At the r2SCAN+rVV10 level, Bi<sub>2</sub>Te<sub>2</sub>S(0001) deposited on tetragonal HfO<sub>2</sub>(101) shows a W<sub>sep</sub> of 0.321 J/m², a shortest interfacial contact distance of 3.23 Å and a dipole-induced potential shift at the interface of -0.210 eV.

At the r2SCAN+rVV10 level, cubic HfO<sub>2</sub>(111) deposited on HfS<sub>2</sub>(0001) shows a W<sub>sep</sub> of 0.447 J/m², a shortest interfacial contact distance of 3.24 Å and a dipole-induced potential shift at the interface of 0.710 eV.